We ran DFT-r2SCAN on the Sc-Ni-Cu-Zn compound Sc4Ni2CuZn (R-3m, no. 166) and found that its Zn quadrupolar asymmetry parameter η_Q is 0.00, its abs(C_Q) for Zn is 1.60 MHz and its highest nuclear quadrupole resonance frequency of zinc is 0.479 MHz.
When CsLiZrBr6 (cesium lithium zirconium bromide) (P-31c, no. 163) is calculated with r2SCAN+rVV10, the Zr quadrupolar asymmetry parameter η_Q is 0.00, the abs(C_Q) for Zr is 2.00 MHz, the highest nuclear quadrupole resonance frequency of zirconium is 0.599 MHz, the V_zz(Br) is 13.4 ×10²¹ V/m², the Br quadrupolar asymmetry parameter η_Q is 0.23 and the abs(C_Q) for Br is 99.9 MHz.